Simulation summary

DFT-r2SCAN gives Ba2MgAl3Ge4 (P-4m2) an energy above hull of 73 meV/atom, a cohesive energy of 3.64 eV/atom, a states at Fermi level of 0.27 per eV per atom, an unenhanced Sommerfeld coefficient of 6.5 mJ/(mol K²) and a density of 4.76 g/cm³.
DFT-r2SCAN gives Zn4Se3S (R3m) an isochoric heat capacity (50 K) of 60.8 J/(mol K), an isochoric heat capacity (100 K) of 124.8 J/(mol K), an isochoric heat capacity (200 K) of 173.6 J/(mol K), an isochoric heat capacity (298 K) of 187.2 J/(mol K), an isochoric heat capacity (600 K) of 196.0 J/(mol K) and an isochoric heat capacity (1000 K) of 198.4 J/(mol K).
DFT-r2SCAN predicts that Rb2NaCo(CN)6 (P2_1/c) has an isochoric heat capacity (50 K) of 96 J/(mol K), an isochoric heat capacity (100 K) of 166 J/(mol K), an isochoric heat capacity (200 K) of 251 J/(mol K), an isochoric heat capacity (298 K) of 294 J/(mol K), an isochoric heat capacity (600 K) of 341 J/(mol K) and an isochoric heat capacity (1000 K) of 366 J/(mol K).
r2SCAN+rVV10 gives bismuth trisulfide (Bi2S3) (R-3m) a vibrational entropy (50 K) of 31.5 J/(mol K), a vibrational entropy (100 K) of 76.5 J/(mol K), a vibrational entropy (200 K) of 145.5 J/(mol K), a vibrational entropy (298 K) of 191.5 J/(mol K), a vibrational entropy (600 K) of 276.0 J/(mol K) and a vibrational entropy (1000 K) of 339.5 J/(mol K). In experiments on Bi2S3 (bismuthinite, Pnma), the standard entropy is 200.4 J/(mol K) (298 K).
r2SCAN+rVV10 predicts that amorphous Al0.55Hf0.18La0.16Ti0.11O1.65 (remark: a learned potential made the glass) has a vibrational entropy at 300 K of 2.04 k_B per atom and a zero-point energy of 78.2 meV/atom.
DFT-r2SCAN predicts that Nb2Mn3Pd (Ama2) has an energy above hull of 99 meV/atom, a cohesive energy of 4.54 eV/atom, a states at Fermi level of 1.00 per eV per atom, an unenhanced Sommerfeld coefficient of 14.10 mJ/(mol K²) and a density of 8.27 g/cm³.
DFT-r2SCAN predicts that FePt8 (I4/mmm) has an energy above hull of 0.0 meV/atom, a cohesive energy of 5.74 eV/atom, a states at Fermi level of 0.84 per eV per atom, an unenhanced Sommerfeld coefficient of 17.73 mJ/(mol K²), a density of 19.86 g/cm³ and a formation energy with spin-orbit coupling of -0.155 eV/atom.
DFT-r2SCAN predicts that CuZn7 (Fm-3m) has an energy above hull of 55 meV/atom, a cohesive energy of 1.77 eV/atom, a states at Fermi level of 0.30 per eV per atom, an unenhanced Sommerfeld coefficient of 5.68 mJ/(mol K²) and a density of 7.93 g/cm³.
PBEsol+DMFT gives TiPtIn (P6_3/mmc) an electronic heat capacity coefficient γ of 6.264 mJ/(mol K²).
PBEsol+DMFT gives NiCo5 (P2/m) an electronic heat capacity coefficient γ of 87.72 mJ/(mol K²).
DFT-r2SCAN predicts that NbCoNiZn (F-43m) has an energy above hull of 5 meV/atom, a cohesive energy of 4.54 eV/atom, a states at Fermi level of 0.18 per eV per atom, an unenhanced Sommerfeld coefficient of 1.72 mJ/(mol K²) and a density of 8.79 g/cm³.
r2SCAN, harmonic gives LuHfN2 (P4/mmm) (element: Hf) a ratio of the lowest phonon gap's upper edge to its lower (1 if there is no gap) by r2SCAN of 1.69, a zero-point energy by r2SCAN of 58.3 meV per atom, a vibrational entropy at 298 K by r2SCAN of 89.2 J/(mol K), a mean frequency of Hf's vibrations by r2SCAN of 135 cm⁻¹, a mean force constant of Hf by r2SCAN of 207 N/m and a root-mean-square displacement of Hf along one axis at 0 K by r2SCAN of 0.0274 Å.
r2SCAN+rVV10 gives Rb3Ce2HfSe6 (C2/m) an energy above hull of 49 meV/atom, a cohesive energy of 4.64 eV/atom, a states at Fermi level of 0.51 per eV per atom, an unenhanced Sommerfeld coefficient of 14.4 mJ/(mol K²), a density of 5.39 g/cm³ and a formation energy with spin-orbit coupling of -1.799 eV/atom.
DFT-r2SCAN predicts that Ba3SrYb2Re2O12 (Cm) has an energy above hull of 8 meV/atom, a cohesive energy of 5.90 eV/atom, a states at Fermi level of 0.49 per eV per atom, an unenhanced Sommerfeld coefficient of 23.2 mJ/(mol K²), a density of 8.16 g/cm³ and a formation energy with spin-orbit coupling of -2.846 eV/atom.
DFT-r2SCAN gives cubic praseodymium dihydride (PrH2) an energy above hull of 0.0 meV/atom, a states at Fermi level of 0.26 per eV per atom, an unenhanced Sommerfeld coefficient of 1.83 mJ/(mol K²) and a density of 5.53 g/cm³. In the lab, it shows a density of 5.65 g/cm³.
DFT-r2SCAN predicts that Zr6ZnAs2 (P-62m) has an energy above hull of 21 meV/atom, a cohesive energy of 5.37 eV/atom, a states at Fermi level of 0.56 per eV per atom, an unenhanced Sommerfeld coefficient of 11.88 mJ/(mol K²) and a density of 7.01 g/cm³.
DFT-r2SCAN predicts that PdCuAu (Cmcm) has an energy above hull of 59 meV/atom, a cohesive energy of 3.89 eV/atom, a states at Fermi level of 0.29 per eV per atom, an unenhanced Sommerfeld coefficient of 2.07 mJ/(mol K²), a density of 13.77 g/cm³ and a formation energy with spin-orbit coupling of -0.084 eV/atom.
DFT-r2SCAN predicts that Ba2Sc2O5 (P4/mmm) has an isochoric heat capacity (50 K) of 42.3 J/(mol K), an isochoric heat capacity (100 K) of 94.5 J/(mol K), an isochoric heat capacity (200 K) of 159.3 J/(mol K), an isochoric heat capacity (298 K) of 187.2 J/(mol K), an isochoric heat capacity (600 K) of 213.3 J/(mol K) and an isochoric heat capacity (1000 K) of 220.5 J/(mol K).
r2SCAN, harmonic, at constant volume gives Mg2SeS (P-4m2) a harmonic heat capacity at 298 K by r2SCAN of 89.6 J/(mol K).
DFT-r2SCAN predicts that Mg5Pd4Ga (P4/mmm) has an energy above hull of 35 meV/atom, a cohesive energy of 3.39 eV/atom, a states at Fermi level of 0.31 per eV per atom, an unenhanced Sommerfeld coefficient of 7.4 mJ/(mol K²) and a density of 6.33 g/cm³.
DFT-r2SCAN predicts that Sr2Rh4InBi3 (P-4m2) has an energy above hull of 48 meV/atom, a cohesive energy of 3.96 eV/atom, a states at Fermi level of 0.65 per eV per atom, an unenhanced Sommerfeld coefficient of 15.3 mJ/(mol K²), a density of 9.39 g/cm³ and a formation energy with spin-orbit coupling of -0.461 eV/atom.
PBEsol+DMFT gives RuRhCo2Al4 (I4/mmm) an electronic heat capacity coefficient γ of 5.600 mJ/(mol K²).
PET-OMAD-S (machine-learned potential) gives AuAg2In (P4/mmm) a lowest optical phonon at the zone centre (negative if imaginary) of 69.43 cm⁻¹, a mean linear thermal expansion coefficient at 300 K of 19.38 10⁻⁶/K, a mean Grüneisen parameter at 300 K of 2.547, a heat capacity at constant pressure at 300 K of 102.32 J/(mol K) and an entropy at 298.15 K of 190.92 J/(mol K).
DFT-r2SCAN gives BaLa5In4 (P4/mmm) an energy above hull of 90 meV/atom, a cohesive energy of 3.60 eV/atom, a states at Fermi level of 0.62 per eV per atom, an unenhanced Sommerfeld coefficient of 14.6 mJ/(mol K²) and a density of 6.14 g/cm³.